DFT results

1. Au1 Cu1 Si1 in Fmmm: DFT (r2SCAN) Re ε<sub>r</sub> at 633 nm wavelength -0.82, imaginary permittivity ε″ at 633 nm 29
2. Ba7Ru4O15Cl2 in R-3m: DFT (r2SCAN) formation energy per atom -2.28 eV/atom
3. As1 Hg1 P1 in C222<sub>1</sub>: r2SCAN+rVV10 formation energy per atom 0.03 eV/atom
4. Cr1 Na1 O5 P1 in C2/c: r2SCAN+U magnetization 0.27 T, degree of spin polarisation at the Fermi energy 100 %
5. LiLuPdSn in F-43m: DFT-LDA elastic modulus C<sub>44</sub> 82.47 GPa, Poisson's ratio (Voigt–Reuss–Hill average) 0.268, v<sub>L</sub> (polycrystal) 4.322 km s⁻¹, isotropic aggregate V<sub>S</sub> 2.432 km s⁻¹, Debye temperature from elastic constants 312.6 K
6. Au1 Pd2 Zn2 in P4/mbm: DFT (r2SCAN) (remark: metallic, and in good metals electrons carry most of the heat) K/G 6.28, longitudinal sound velocity 3.80 km s⁻¹, shear sound velocity 1.38 km s⁻¹, mean acoustic wave velocity 1.56 km s⁻¹, Debye temp. 189 K, κ<sub>min</sub> 0.60 W/(m·K)
7. Cd1 Cu2 S1 Sn1 Te3 in Cm, 300 K: r2SCAN+rVV10 ω at 50% κ<sub>ph</sub> accumulation (100 nm grains) 37 1/cm, ω at 90% κ<sub>ph</sub> accumulation (100 nm grains) 78 1/cm
8. Ti2Ta2Nb5 in P-1: DFT (r2SCAN) average net Bader charge per Ti atom 0.80 e, average net Bader charge per Ta atom -0.32 e, average net Bader charge per Nb atom -0.19 e